First-principles data

[r²SCAN+rVV10] SnAs2Se4 (R-3m): density = 5.79 g cm⁻³, decomposition energy (negative if stable) = 80 meV/atom, cohesive energy of the solid = 3.09 eV per atom
[r²SCAN+D4] AlGeS3 (R-3): density = 3.27 g cm⁻³, decomposition energy (negative if stable) = 47 meV/atom